Computed values

[r2SCAN+rVV10 with HSE06 band edges] GeSb₂Te₄ (R3m), point defect Teᵢ, under the most favorable growth conditions for the defect (remark: further charges may be stable): formation energy with Fermi level in mid gap = 1.28 eV
[r2SCAN+rVV10 with HSE06 band edges] KTbS2 (R-3m), K vacancy, in the growth that favours it most (remark: further charges may be stable): formation energy with Fermi level in mid gap = 0.23 eV
[r2SCAN with HSE06 band edges] Y₂O₂Te (I4/mmm), point defect Co(Y), under the most favorable growth conditions for the defect: formation energy with Fermi level in mid gap = 1.79 eV
[r2SCAN with HSE06 band edges] Cs₂ZrF₆ (P3̄m1), point defect Al(Zr), under the most favorable growth conditions for the defect (remark: further charges may be stable): formation energy with Fermi level in mid gap = -0.72 eV
[r2SCAN with HSE06 band edges] cooperite (PtS), point defect V(S), under the most favorable growth conditions for the defect (remark: further charges may be stable): formation energy with Fermi level in mid gap = 2.75 eV
[r2SCAN with HSE06 band edges] Li₅TlO₄ (P4₂/nmc), point defect V(O), 8g (0.25, 0.64, 0.02), in the defect's most favourable growth limit (remark: further charges may be stable): formation energy with Fermi level in mid gap = 0.93 eV
[r2SCAN with HSE06 band edges] CeHf₃O₈ (P1̄), point defect V(Ce), under the most favorable growth conditions for the defect: formation energy with Fermi level in mid gap = 5.25 eV
[r2SCAN with HSE06 band edges] ordered Ga₀.₂₅Al₀.₇₅N (Pm), point defect N(Al), 1b position, fractional coordinates 1.0, 0.5, 0.5, optimal growth conditions for forming the defect: formation energy with Fermi level in mid gap = 8.98 eV
[r2SCAN with HSE06 band edges] NaW2O5(AsO4) (P212121), Pm on Na's site, in the growth that favours it most (remark: further charges may be stable): formation energy with Fermi level in mid gap = -1.13 eV
[r2SCAN with HSE06 band edges] ZnSnAsP (I2₁2₁2₁), point defect C(As), under the most favorable growth conditions for the defect: formation energy with Fermi level in mid gap = 2.34 eV
[r2SCAN with HSE06 band edges] Bi₂TeO₆ (P2₁/c), point defect V(O), 4e site (0.14, 0.09, 0.22), in equilibrium with the decomposition products of the host (remark: further charges may be stable): formation energy with Fermi level in mid gap = 2.60 eV
[r2SCAN+rVV10 with HSE06 band edges] Zn₃BeTe₄ (P4̄3m), point defect Al(Be), under the most favorable growth conditions for the defect: formation energy with Fermi level in mid gap = 0.49 eV
[r2SCAN+rVV10 with HSE06 band edges] C₉H₅CrNO₄ (P2₁/c), point defect V(O), 4e site (0.45, 0.62, 0.05), in equilibrium with the decomposition products of the host: formation energy with Fermi level in mid gap = 1.66 eV
[r2SCAN with HSE06 band edges] Mg₂ZnSeS₂ (Cmc2₁), point defect Ni(Mg), under the most favorable growth conditions for the defect: formation energy with Fermi level in mid gap = 0.57 eV
[r2SCAN with HSE06 band edges] LiB13C2 (Imma), B vacancy, site 4e at 0 0.25 0.86, in the growth that favours it most (remark: further charges may be stable): formation energy with Fermi level in mid gap = 1.52 eV
[r2SCAN+rVV10 with HSE06 band edges] GaSe (C2/m), point defect Sb(Se), Wyckoff position 4i (0.34, 0, 0.32), at the chemical potential limit that most favours the defect (remark: further charges may be stable): formation energy with Fermi level in mid gap = 0.61 eV
[r2SCAN with HSE06 band edges] Cu₂ZnSnSe₃S (P1), point defect V(Zn), under the most favorable growth conditions for the defect: formation energy with Fermi level in mid gap = 1.05 eV
[r2SCAN with HSE06 band edges] CuZnGaSe₃ (Cm), point defect V(Cu), under the most favorable growth conditions for the defect: formation energy with Fermi level in mid gap = -0.07 eV
[r2SCAN+rVV10 with HSE06 band edges] wurtz-kesterite Ag₂CdSnS₄, point defect Sr(Ag), 2a site, fractional coordinates 0, 0.16, 0, growth limit where the defect forms most readily: formation energy with Fermi level in mid gap = 0.80 eV
[r2SCAN+rVV10 with HSE06 band edges] Er₂MgSe₄ (Fd3̄m), point defect Seᵢ, under the most favorable growth conditions for the defect: formation energy with Fermi level in mid gap = 1.18 eV
[r2SCAN with HSE06 band edges] Li3SmSb2 (P-3m1), C on Sb's site, in the growth that favours it most: formation energy with Fermi level in mid gap = 1.70 eV
[r2SCAN with HSE06 band edges] CaCu₂O₄ (I4₁/a), point defect V(Cu), host decomposition products as atomic reservoirs (remark: further charges may be stable): formation energy with Fermi level in mid gap = 3.14 eV
[r2SCAN+rVV10 with HSE06 band edges] Rb2Pd3Se4 (Fddd), Se vacancy, in the growth that favours it most (remark: further charges may be stable): formation energy with Fermi level in mid gap = 1.19 eV
[r2SCAN with HSE06 band edges] InGaN2 (Pmc21), Ga on In's site, in equilibrium with the phases into which the crystal would decompose: formation energy with Fermi level in mid gap = 0.12 eV
[r2SCAN with HSE06 band edges] Sr₂Zn₂O₂SeS (P3m1), point defect Fe(Zn), 1c site (2/3, 1/3, 0.26), most favorable growth conditions for the defect: formation energy with Fermi level in mid gap = 0.45 eV
[r2SCAN+rVV10 with HSE06 band edges] As₂Se₃ (C2/m), point defect As(Se), Wyckoff position 4i (0.27, 0, 0.33), at the chemical potential limit that most favours the defect (remark: further charges may be stable): formation energy with Fermi level in mid gap = 0.53 eV
[r2SCAN with HSE06 band edges] ordered Sr₀.₅Ca₀.₅O (I4₁/amd), point defect N(O), under the most favorable growth conditions for the defect: formation energy with Fermi level in mid gap = 1.00 eV
[r2SCAN with HSE06 band edges] Pb(OH)I (Pnma), N on O's site, in equilibrium with the phases into which the crystal would decompose: formation energy with Fermi level in mid gap = 2.25 eV
[r2SCAN with HSE06 band edges] La₆MoO₁₂ (R3̄), point defect Laᵢ, under the most favorable growth conditions for the defect (remark: further charges may be stable): formation energy with Fermi level in mid gap = 0.95 eV
[r2SCAN+rVV10 with HSE06 band edges] zinc-blende MgSe, point defect Cu(Mg), under the most favorable growth conditions for the defect: formation energy with Fermi level in mid gap = 0.77 eV
[r2SCAN with HSE06 band edges] CuGePS (R3m), point defect C(P), under the most favorable growth conditions for the defect: formation energy with Fermi level in mid gap = 1.95 eV
[r2SCAN with HSE06 band edges] wurtzite-derived BeSiN₂, point defect Nᵢ, under the most favorable growth conditions for the defect: formation energy with Fermi level in mid gap = 6.84 eV